DFT-HSE06 run on ReGe [P2₁3] (remark: doubtful: it includes the strain energy of another functional's geometry) finished: ΔEf = 0.08 eV atom⁻¹
DFT-r2SCAN run on Ag₃AuF₈ [C222] finished: nearest-neighbour Au–F distance = 1.93 Å, nearest-neighbour Ag–F distance = 2.11 Å
DFT-HSE06 run on HfVO₄ [P2/c] finished: electronic contribution to the dielectric constant = 5.36, index of refraction (n) = 2.31, refractive index anisotropy (Δn) = 0.150, below-gap reflectance = 0.157, electronic dipole polarizability = 8.72 Å³ per formula unit
DFT-PBEsol run on Ti₄ZnPd [Cmmm] finished: atomic volume = 15.7 Å^3/atom
DFT-r2SCAN run on Fe₅C₂ (201) surface [C2/c] finished: work function Φ = 4.37 eV
DFT-r2SCAN run on Sc6AuGa5 [Cmmm] finished: elastic constant C44 = 65.8 GPa, elastic constant C55 = 67.1 GPa, elastic constant C66 = 11.2 GPa
r2SCAN+rVV10 run on Ga₈.₃La₇.₉Te₁₉.₈O₆₄ glass (remark: a learned potential made the glass; this method failed its lab check; its conductivities tend to be low) finished: thermal conductivity at room temperature from Allen-Feldman theory = 0.514 W/m-K, thermal diffusivity a (T = 300 K) = 0.248 mm²/s
LDA+U run on SnTaAsO₆ [P312] finished: computed direct band gap = 1.750 eV
r2SCAN with HSE06 band edges run on Ag₂BeGeSe₄ [I4̄], substitutional vanadium on the germanium site, at the chemical potential limit most favorable to the defect finished: formation energy for EF in the middle of the band gap = 0.67 eV
DFT-r2SCAN run on Cu₂Al [Cmcm] finished: twice the first moment of the Eliashberg function α²F(ω) in r2SCAN = 173 meV², ω_log (r2SCAN) = 19.5 meV
dielectric-dependent PBE0 run on a-Nb₂Zr₂O₉ gate dielectric on 4H-SiC (remark: a learned potential made the glass) finished: computed Eg (insulator) = 5.34 eV
r2SCAN + spin-orbit coupling run on zircon-type SmVO₄, n-type carriers finished: Seebeck coefficient at 900 K and a carrier concentration of 1e+18 cm⁻³ = -656 μV K⁻¹, Seebeck coefficient at 900 K and a carrier concentration of 1e+19 cm⁻³ = -458 μV K⁻¹, Seebeck coefficient at 900 K and a carrier concentration of 1e+20 cm⁻³ = -264 μV K⁻¹, Seebeck coefficient at 900 K and a carrier concentration of 1e+21 cm⁻³ = -99 μV K⁻¹
DFT-r2SCAN run on Bi₅Ir₂O₁₂ [C2/m] finished: volume dependence of the magnetic moment, ∂ln m/∂ln V = 4.81, B = 119 GPa
MACE-MPA-0 (machine-learned potential) run on U₂N₂Se [P3̄m1] (remark: without LO-TO splitting) finished: top zone-centre optical mode = 377 cm^-1
DFT-r2SCAN run on NiPdZnAl [P4mm] finished: absorption cross section per unit volume of a small sphere in water from 400 to 700 nm = 28 μm²/μm³, absorption cross section per unit volume of a small sphere in water from 700 to 1350 nm = 5.6 μm²/μm³
DFT-r2SCAN run on PaCo₃P [I4mm] finished: unscreened Drude plasma energy = 2.34 eV, unscreened plasma energy (minimum over polarisation directions) = 1.37 eV, energy of the lowest plasmon mode = 17.29 eV, αs (opaque sample) = 41 %, fraction of daylight transmitted by a 10-nm-thick film = 13 %, bandwidth of hyperbolic dispersion = 0.00 eV
DFT-r2SCAN run on Cu3Au-type Mn₃Rh finished: average Bader volume of Mn = 12.3 Å³, average Bader volume of Rh = 19.1 Å³
DFT-r2SCAN run on BaTcO₄Cl [C2/m] finished: ΔEf = -2.14 eV atom⁻¹
PBE0 run on alpha-Al₂O₃ [R3̄c], carbon–zirconium defect pair (C(O)–Zr(Al)) (remark: C_O–Zr_Al(+4) may not be converged; the host may rearrange around C_O–Zr_Al(+4)) finished: (4+/3+) transition level above the valence band = 1.93 eV
optB88-vdW run on LaRu₂Zn₂C [P4/mmm] finished: atomic volume = 16.0 Å^3/atom
DFT-r2SCAN run on Y2NiRh2 [Immm] finished: Fermi-level DOS projected onto Y 4d orbitals (per eV per Y atom) = 0.28, Fermi-level DOS projected onto Ni 3d orbitals (per eV per Ni atom) = 0.65, Fermi-level DOS projected onto Rh 4d orbitals (per eV per Rh atom) = 0.37
DFT-HSE06 run on K₅O₂Cl [I4/mcm] finished: computed minimum direct energy gap = 2.28 eV, computed Eg (with SOC) = 2.27 eV
DFT-HSE06 run on Na2BeSiO4 [P21/c], interstitial Si finished: (2+/0) transition level above the valence band = 4.30 eV, (2+/0) transition level below the conduction band = 2.22 eV, (0/-) acceptor level above the valence band = 5.09 eV, (0/-) acceptor level below the conduction band = 1.44 eV
r2SCAN+rVV10 run on amorphous Si63La37 oxide (remark: a learned potential made the glass) finished: density d = 4.08 g/cm³